formula & space group & theory & result \\
\hline
ordered ScIn$_{2}$Te$_{0.5}$S$_{3.5}$ & Pm, monoclinic & rev-vdW-DF2 & cell volume V (14 atoms) 360.2 Å³ \\
PtSbSi & Pbca, orthorhombic & DFT-r2SCAN & cell volume V 468.2 Å³; number of formula units Z 8 \\
monoclinic Gd$_{2}$O$_{6}$W & - & DFT-r2SCAN & cell volume V 949.0 Å³; number of atoms in the cell 72 \\
Zr2NiZnAl2 & C2/m & PET-OMat-S (machine-learned potential) & cell volume V 203.7 Å³; number of atoms in the cell 12 \\
intermetallic TiPt$_{3}$ & I4/mmm, tetragonal & AM05 & cell volume V 118.0 Å³; number of atoms in the cell 8 \\
Ba$_{2}$GeS$_{5}$ & Cm, monoclinic & r2SCAN+rVV10 & cell volume V (16 atoms) 433.6 Å³ \\
AsMo$_{2}$P & P-6m2, hexagonal & DFT (LDA) & cell volume V 58.89 Å³; number of formula units Z 1 \\
intermetallic ScPdSn & P-62c, hexagonal & DFT-r2SCAN & cell volume V 349.4 Å³; number of formula units Z 6 \\
CuSnO$_{2}$ (copper tin oxide) & P4mm, tetragonal & PBE+D3(BJ) & cell volume V 61.17 Å³; number of formula units Z 1 \\
NaPCO & R-3 & DFT-r2SCAN & cell volume V (hexagonal axes, Z = 18) 1147 Å³ \\
intermetallic MgNi$_{2}$Al & P4/mmm, tetragonal & mBEEF & cell volume V (4 atoms) 50.42 Å³ \\
CGe$_{2}$ & Imma, orthorhombic & DFT-PBEsol & cell volume V (Z = 4) 180.0 Å³ \\